DFT results

r²SCAN gives Al$_{3}$C$_{4}$Hf$_{2}$ [No. 194] an interband ε2 (3 eV) of 6.0 and an interband ε2 (5 eV) of 9.2.